Simulation summary

Calculations on Y2C2Sb (space group C2/m) with r²SCAN+rVV10 yield a unit cell volume (Z = 2) of 197.9 Å³. With r²SCAN+rVV10, we obtain for CdHgGeSe4 (space group I-4, No. 82) a unit cell volume of 369.2 Å³, a number of formula units Z of 2 and a volume per atom of 26.37 Å³. With GGA-PBE, we obtain for BiHg2Br (space group R-3m, No. 166) a volume of the conventional unit cell (hexagonal axes, Z = 3) of 375.9 Å³ and a volume per atom of 31.33 Å³. With PBE+D3(BJ), we obtain for wurtzite CuI (space group P63mc) a cell volume of 108.1 Å³, a number of atoms in the cell of 4 and a volume per atom of 27.03 Å³. Calculations on MnB3 (space group C2/m, No. 12) with HSEsol yield a cell volume V (Z = 4) of 116.6 Å³ and a volume per atom of 7.290 Å³. With GGA-PBEsol, we obtain for Hg2O (space group Pn-3m) a unit cell volume (6 atoms) of 136.6 Å³. With r²SCANh, we obtain for rock salt europium telluride a volume of the unit cell of 289.0 Å³ and a number of atoms in the cell of 8. Calculations on Pt4Pd (space group C2/m, No. 12) with SevenNet-l3i5 (machine-learned potential) yield a cell volume V of 156.5 Å³, a number of formula units Z of 2 and a volume per atom of 15.65 Å³. With GGA-PBE, we obtain for CuCo (space group Pm-3m, No. 221) a unit cell volume (Z = 1) of 22.97 Å³. With r²SCAN+SOC, we obtain for Zn2PdPt3Y2 (space group P3m1, No. 156) a cell volume V (Z = 1) of 148.0 Å³. Calculations on carbon dioxide-III (space group Cmce, No. 64) with r²SCAN+D3(BJ) (remark: doubtful: two programs disagree under rVV10) yield a volume of the conventional unit cell (12 atoms) of 167.2 Å³. With r²SCAN, we obtain for CdPtLi2 (space group F-43m, No. 216) a volume of the conventional unit cell of 252.6 Å³, a number of atoms in the cell of 16 and a volume per atom of 15.79 Å³. Calculations on Pb2SSe (space group P4/mmm) with MACE-MPA-0 (machine-learned potential) yield a volume of the conventional unit cell (4 atoms) of 115.3 Å³ and a volume per atom of 28.83 Å³. With MACE-MPA-0 (machine-learned potential), we obtain for ordered Ge0.75Sn0.25 (space group P3m1, No. 156) a cell volume (4 atoms) of 105.2 Å³. With r²SCAN+rVV10, we obtain for In3AgSb2Te2 (space group P-4m2, No. 115) a volume of the unit cell (8 atoms) of 272.6 Å³. Calculations on K2Rb2Se3S3 (space group Cm, No. 8) with PBE+D3(BJ) yield a cell volume V of 595.3 Å³, a number of formula units Z of 2 and a volume per atom of 29.77 Å³. With r²SCAN, we obtain for Y4AsSe3 (space group I4/mmm) a cell volume V (16 atoms) of 385.8 Å³. Calculations on In5As3Te2 (space group P3m1, No. 156) with r²SCAN+rVV10 yield a unit-cell volume of 307.6 Å³ and a number of atoms in the cell of 10. With PET-OMat-S (machine-learned potential), we obtain for GdNiGa2 (space group Cmmm) a unit cell volume of 297.1 Å³, a number of atoms in the cell of 16 and a volume per atom of 18.57 Å³. With GGA-PBE, we obtain for B2NP (space group R3m, No. 160) a cell volume (hexagonal axes) of 106.4 Å³, a number of atoms in the cell of 12 and a volume per atom of 8.868 Å³. With r²SCAN, we obtain for Sn2Ti6C (space group Fm-3m, No. 225) a cell volume V of 586.4 Å³ and a number of atoms in the cell of 36. With SevenNet-l3i5 (machine-learned potential), we obtain for In4AlAs5 (space group Imm2) a cell volume of 567.5 Å³ and a number of formula units Z of 2. With PET-MAD-S 1.6 (machine-learned potential), we obtain for body-centered cubic palladium a volume of the conventional unit cell (2 atoms) of 30.10 Å³ and a volume per atom of 15.05 Å³. Calculations on AlSb (space group F-43m) with MACE-MPA-0 (machine-learned potential) yield a volume of the conventional unit cell of 239.3 Å³ and a number of atoms in the cell of 8. With r²SCAN+rVV10, we obtain for MoCrAs2P2 (space group Cm) a unit cell volume of 176.5 Å³, a number of atoms in the cell of 12 and a volume per atom of 14.71 Å³. Calculations on MnFe5Al3 (space group Fmm2) with GGA-PBEsol (remark: doubtful) yield a unit cell volume of 404.8 Å³, a number of atoms in the cell of 36 and a volume per atom of 11.24 Å³. With GGA-PBE, we obtain for PrCo6B3 (space group R32) a conventional cell volume (hexagonal axes) of 660.0 Å³ and a number of formula units Z of 6. Calculations on BiSbSTe2 (space group C2/m, No. 12) with GGA-PBE yield a unit cell volume (Z = 4) of 674.0 Å³. Calculations on RhFeMnSi (space group F-43m, No. 216) with PET-OMat-S (machine-learned potential) yield a volume of the unit cell (Z = 4) of 194.3 Å³ and a volume per atom of 12.14 Å³. With r²SCAN+rVV10, we obtain for Ga2CaTe4 (space group Cccm, No. 66) a unit-cell volume of 870.5 Å³, a number of atoms in the cell of 28 and a volume per atom of 31.09 Å³. With r²SCAN, we obtain for TaCr2Mo8 (space group C2/m) a volume of the conventional unit cell of 332.7 Å³ and a number of formula units Z of 2. Calculations on IrCuAl4 (space group P4/mmm) with SevenNet-l3i5 (machine-learned potential) yield a unit-cell volume (6 atoms) of 102.1 Å³ and a volume per atom of 17.02 Å³.